DFT results

[EAM (force field)] Pt2Cu5Ag in I4/mmm: cell volume V = 204.3 Å³, number of atoms in the cell = 16
[r2SCAN meta-GGA] ThAl2CaO6 in I-42m: cell volume V (20 atoms) = 208.2 Å³
[r2SCAN meta-GGA] Ag3ZnIn8 in Pm-3m: cell volume V = 284.6 Å³, number of atoms in the cell = 12
[DFT (PBEsol)] KAsF6 in C2/m: cell volume V (Z = 2) = 251.7 Å³, volume per atom = 15.73 Å³
[PBEsol+D3(BJ)] Ag2AuSb in P-3m1: cell volume V (Z = 1) = 73.44 Å³
[PET-OMat-S (machine-learned potential)] Ir3SmB in Pm-3m: cell volume V = 77.30 Å³, number of formula units Z = 1, volume per atom = 15.46 Å³
[r2SCAN+rVV10] Al3Ti5N3 in P3m1: cell volume V (11 atoms) = 139.5 Å³, volume per atom = 12.68 Å³
[r2SCAN+U+rVV10] FeNb2O7 in P-1: cell volume V = 460.0 Å³, number of atoms in the cell = 40